At the r2SCAN level, AgAuZn₅ in Imma shows an unscreened Drude plasma frequency ħω_p of 6.42 eV, a minimum principal-axis bare plasma energy ħω_p,min of 5.60 eV, a lowest bulk plasmon energy of 10.72 eV, a plasmonic quality factor −ε1/ε2 at 633 nm of 0.15, a solar-weighted absorptance of an optically thick sample of 30 % and a visible transmittance T_vis at a film thickness of 10 nm of 15 %.

At the r2SCAN level, Al₂GeMn in Cmcm shows a bulk modulus of 100 GPa.

At the r2SCAN level, BaSrRhO3 in C2/m (at 300 K) shows a cubic anharmonic force as a percentage of the harmonic force at classical thermal displacements of 18, a percent 4-phonon contribution to τ⁻¹ of heat-carrying phonons of 6 and a percentage of lattice thermal conductivity from wave-like tunnelling of 4.

According to r2SCAN+rVV10 with HSE06 band edges, a phosphorus dopant on a sulfur site in CsCuS₄ in P2₁2₁2₁ (Wyckoff position 4a at (0.15, 0.36, 0.85), chemical potentials most favourable to the defect) has a defect formation energy E^f for a mid-gap Fermi level of 2.01 eV.

According to r2SCAN with HSE06 band edges, a dysprosium dopant on a bismuth site in Bi₂O₆Se in Ccce (assuming phase equilibrium with the bulk decomposition products) (remark: further charges may be stable) has a defect formation energy E^f for a mid-gap Fermi level of 0.20 eV.

At the r2SCAN level, FePt₆Ti in P4/mmm (remark: metallic, and in good metals electrons carry most of the heat) shows a K/G of 2.40, a longitudinal speed of sound of 4.71 km s⁻¹, a transverse elastic wave velocity vt of 2.44 km s⁻¹, an average sound velocity of 2.73 km s⁻¹, a T_Debye of 331 K and a κph,min of 0.88 W m-1 K-1.

At the r2SCAN level, Sr3Pt4Al4 in I-43m shows a G-modulus of 22.8 GPa, an elastic modulus (E) of 62.5 GPa, a negative ratio of transverse to axial strain of 0.37, a mass per unit volume of 7.89 g cm⁻³, an incompressibility K of 82.5 GPa and a universal elastic anisotropy index of 0.57.

According to r2SCAN, Mg2Cd4S3Se3 in P2/m has a lattice parameter along the a axis of 6.750 angstrom, a lattice constant b of 3.894 angstrom and a c-axis length of 9.537 angstrom.

At the r2SCAN level, Am₄LaN₅ in I4/m shows a NN Am–N separation of 2.39 angstrom and a NN La–N separation of 2.54 angstrom.

At the r2SCAN+rVV10 level, a film of I4/mmm TiH₂(112) on R3c LiNbO₃(112̄0) shows a minimum interfacial distance of 1.85 angstrom and an interface dipole of -1.34 eV.

At the r2SCAN with HSE06 band edges level, the oxygen vacancy in BaO₈PdS₂ in C2/m (Wyckoff 8j, (x, y, z) = (0.0, 0.26, 0.31), defect E_f minimized over growth conditions) (remark: further charges may be stable) shows a defect formation energy at the valence band maximum (q = 0) of 1.05 eV and a defect formation energy at the valence band maximum (q = -1) of 3.94 eV.

At the HSE03 level, a tungsten dopant on a cobalt site in L12 Co₃V (substituted fraction x = 1/24) shows a density of states N(E) averaged over approximately EF ± 0.4 eV of 0.468 states/eV per atom.

According to r2SCAN, Ba₂F₅O₂V in P1̄ has a rate of change of the band gap with pressure of 15.3 meV/GPa, a computed volumetric deformation potential of the energy gap of -0.65 eV, a computed rate of change of the minimum vertical gap with the natural logarithm of volume of -0.66 eV and an incompressibility K of 42.3 GPa.

At the r2SCAN level, Cu₃SbSe₃ in Pnma shows an ω_max of 223 cm^-1, an average phonon wavenumber of 124 cm^-1, a Debye temperature from the mean phonon frequency of 237 K, a width of the widest forbidden frequency range between phonon bands of 0 cm^-1, an E_ZPE of 23.0 meV per atom and a specific isochoric heat capacity cv at T = 298 K of 0.307 J/(g K).

According to r2SCAN, Hg7SeTe6 in R3m (remark: metallic, and in good metals electrons carry most of the heat; the lattice part leaves out scattering by electrons, so may be too high) has a min. optical phonon freq. at Γ (imag. as negative) of 12.79 cm^-1, a direction-averaged lattice contribution to the thermal conductivity at room temperature of 0.680 W m-1 K-1, a 300 K lattice thermal conductivity (LTC) transverse to the c axis of 0.629 W m-1 K-1, a κL,c(300 K) of 0.784 W m-1 K-1 and an isotopically pure lattice thermal conductivity κ_pure at room temperature, averaged over x, y and z of 0.681 W m-1 K-1.

At the HSE06+SOC level, electrons in LiSrAlF6 in P-31c shows a maximum PF/τ at room temperature of 3.1 ×10¹⁰ W/(m K² s) and a maximum PF/τ at 900 K of 17 ×10¹⁰ W/(m K² s).